Calculated properties

| crystal | symmetry | method | remark | result |
|---|---|---|---|---|
| Cu2 Hg1 Sn1 Te4 | Pmn21 | r2SCAN+rVV10 | - | unit cell volume 475.2 Å³; number of atoms in the cell 16 |
| CuSnSbSe3 | P21/m | SevenNet-0 (machine-learned potential) | doubtful: it relaxed to a cell whose proportions differ from the given one's by over 8% | cell volume (Z = 2) 312.2 Å³ |
| Ge1 La1 Ni1 | I41md | r2SCAN | - | volume of the unit cell 253.4 Å³; number of formula units Z 4 |
| O1 S1 Si1 | I41/a | r2SCAN | - | unit cell volume 906.7 Å³; number of formula units Z 16 |
| As2 La1 Mn1 Ru1 | I-4m2 | r2SCAN | - | volume of the conventional unit cell 194.0 Å³; number of formula units Z 2; volume per atom 19.40 Å³ |
| Cr1 Pt4 | I4/m | r2SCAN | - | unit-cell volume 150.2 Å³; number of atoms in the cell 10 |
| rock-salt HfN | Fm-3m | MACE-MPA-0 (machine-learned potential) | - | unit cell volume 93.18 Å³; number of atoms in the cell 8 |
| Au1 Br3 Cu2 | P3m1 | LDA | - | volume of the unit cell (Z = 2) 267.1 Å³ |
| Au1 Hf4 Rh1 | P4/mmm | r2SCAN | - | cell volume V 116.9 Å³; number of atoms in the cell 6 |
| Co6 Si6 Tb1 | P6/mmm | PBE | - | unit cell volume 161.6 Å³; number of atoms in the cell 13; volume per atom 12.43 Å³ |
| La1 O3 Y1 | P-3m1 | PET-OMAD-S (machine-learned potential) | doubtful: it relaxed to a cell whose proportions differ from the given one's by over 8% | unit cell volume 151.6 Å³; number of atoms in the cell 10 |
| Cu2 Ga1 Y3 | P-3m1 | r2SCAN | - | volume of the unit cell (12 atoms) 258.6 Å³ |
| ZrPdCuIn | P4/nmm | PBEsol | - | unit cell volume (8 atoms) 133.3 Å³ |
| Cu3CrTe2S2 | Cmm2 | r2SCAN | - | unit cell volume (Z = 2) 359.7 Å³ |
| Ru6 Ta3 Ti2 W1 | Imm2 | HSE06 | - | unit cell volume (Z = 2) 361.1 Å³ |
| Pb2 S3 Sn1 | Pmmn | r2SCAN | - | unit cell volume 318.7 Å³; number of atoms in the cell 12 |
| Ge4 Ni3 Pd1 | Pm | PBE | - | conventional cell volume 117.7 Å³; number of atoms in the cell 8 |
| Cl2 Cs1 Na1 | P4/nmm | r2SCAN | - | unit cell volume 262.7 Å³; number of formula units Z 2; volume per atom 32.84 Å³ |
| C1 F2 Sc2 | R-3m | PET-MAD-S 1.6+D3(BJ) (machine-learned potential) | - | unit cell volume (hexagonal axes, Z = 3) 193.3 Å³; volume per atom 12.89 Å³ |
| Cu2SnTe3 | Cmc21 | PBEsol | - | unit cell volume 672.5 Å³; number of formula units Z 4 |
| C3 Si1 Ta2 V2 | R3m | PET-OMAD-S (machine-learned potential) | - | volume of the conventional unit cell (hexagonal axes) 269.5 Å³; number of formula units Z 3 |
| Ce2 O7 Pa2 | Fd-3m | r2SCAN | - | volume of the conventional unit cell (88 atoms) 1344 Å³; volume per atom 15.27 Å³ |
| Cd1 O4 Tl1 V1 | Cc | LDA | - | conventional cell volume (28 atoms) 465.4 Å³ |
| Al2 Co1 Ga1 | Cmcm | SevenNet-l3i5 (machine-learned potential) | - | unit cell volume 230.1 Å³; number of atoms in the cell 16 |
| Li1 S6 Ti3 | P-3m1 | GFN1-xTB (tight binding) | doubtful: it relaxed to a cell whose proportions differ from the given one's by over 8% | conventional cell volume (Z = 1) 160.2 Å³ |
| Na3TaS4 | Fdd2 | r2SCAN | - | unit-cell volume (256 atoms) 6116 Å³; volume per atom 23.89 Å³ |
| InGaO3 | R3c | r2SCAN | - | unit-cell volume (hexagonal axes, 30 atoms) 329.7 Å³ |
| Gd1 La1 O6 U1 | P21/m | r2SCAN | - | unit cell volume (Z = 2) 248.6 Å³ |
| As2 Zn1 | P43212 | r2SCAN | - | cell volume 559.5 Å³; number of atoms in the cell 24 |
| Cs5RbI6 | C2/m | r2SCAN+rVV10 | - | conventional cell volume 1324 Å³; number of atoms in the cell 24 |
| ordered Sn0.125Si0.375Ge0.5 | R3m | HSE06 | - | unit cell volume (hexagonal axes) 554.3 Å³; number of atoms in the cell 24 |
| Ge2 Hf1 Ti1 | Amm2 | PBEsol | - | unit cell volume 135.7 Å³; number of formula units Z 2 |